Simulation summary

GaAlIn4As2Sb4 (No. 21)
functional: DFT-PBEsol
remark: doubtful: the cell and its end members may not have kept one structure
mixing energy relative to In2AlAsSb2 and In2GaAsSb2 in the F222 structure: -0.273 meV per atom